Simulation summary

When a complex of a nitrogen dopant on an oxygen site and a hydrogen interstitial (N(O)–H(i)) in baddeleyite-type HfO2 is calculated with HSE06 (remark: the host may rearrange around N_O–H_i(+5); N_O–H_i(+5) may not be converged), the metastable (5+/4+) thermodynamic transition level above the valence band edge is 1.09 eV and the metastable (5+/4+) thermodynamic transition level below the conduction band edge is 4.60 eV.

We ran r2SCAN on Hf4CdC2As (P-6m2) and found that its formation energy per atom is -0.90 eV per atom.

When 1T-GeI2 is calculated with r2SCAN with spin–orbit coupling, the spin splitting ΔEVB is 0.00 meV, the α (VB spin splitting) is 0.00 eV Å, the energy separation of the spin-split conduction bands is 0.00 meV and the spin-splitting parameter α of the conduction band is 0.00 eV Å.

We ran rVV10 on VWS2Te2 (P3m1) and found that its lowest Γ-point phonon frequency excluding acoustic modes (imaginary reported as negative) is 20.32 1/cm.